DFT results

| formula | symmetry | case | theory | result |
|---|---|---|---|---|
| Cs2RbMg12As9 | Cmmm | - | DFT-r2SCAN | electron effective mass 0.36 electron masses |
| melt-quenched amorphous GeSbTeSe (atomic ratio Ge:Sb:Te:Se = 22:25:20.7:32.3) | - | - | a learned potential | density 5.253 g/cm³; number density 32.171 atoms/nm³; mean coordination 2.928 |
| zinc gallium aluminum telluride (ZnGaAlTe4) | I-4 | - | r2SCAN with spin–orbit coupling | undoped conductivity over relaxation time (600 K) 1.8e-05 ×10¹⁸ per Ω m s; undoped conductivity over relaxation time (900 K) 0.0020 ×10¹⁸ per Ω m s |
| Ta5Rh | P4/mmm | +2% biaxial strain in the (001) plane, other dimensions held | DFT (LDA) | density of states within about 0.2 eV of the Fermi level 0.863 states/eV per atom |
| Zr2Fe3Al | P63/mmc | - | DFT-r2SCAN | bulk modulus 129 GPa |
| Ni2Si on top of diamond (110) | - | - | DFT-r2SCAN | interface energy 4.33 J/m² |
| AuGeTe | P21/c | - | r2SCAN+rVV10 | states at the Fermi level 0.33 per eV per atom |
| silver copper oxide (AgCuO2) | Pmmm | - | DFT-HSE06 | theoretical gap of one spin 1.84 eV |
| ordered GaSe0.5S0.5 | R3m | 2D sheet, thickness 1 layer | DFT (LDA) | hole mass (harmonic mean over directions) 3.027 m_e |
| calcium lanthanum sulfide (Ca2LaS3) | Immm | - | DFT-r2SCAN | quadrupole coupling size (La) 8.41 MHz; highest NQR line (La) 1.77 MHz |
| lanthanum manganese gold carbide (La2MnAuC) | P4/mmm | - | DFT-r2SCAN | magnetic moment 0.0 μB per atom |
| ZnPuO4 | Pnc2 | - | r2SCAN+U | volume 13 Å³ per atom |